Computed values

Q: What does PBEsol+DMFT at 600 K with U = 5.2 eV and a fixed double counting give for Cu4PdAl5O10 [R-3m] (u: 5.2, double counting: fixed, bands: pbesol, kelvin: 600)?
A: The magnetic ions' share of the states at the poorer edge of the gap by DMFT, taken as 0 if there is no gap or a wide band sets it is 0.00 %.

Task: estimate the HSE06 result for Sr2MnNbO6 [C2/c].
Answer: sizes of the largest moments within atomic spheres (Mn) 3.33 μB

Q: What does r2SCAN+rVV10 give for Y5Sn2Bi2 [Cmce]?
A: The theoretical band gap is 0.0 eV.

Q: What does r2SCAN+rVV10 give for CuAu-ordered In0.5Ga0.5Sb?
A: The hydrostatic bulk modulus is 49.9 GPa.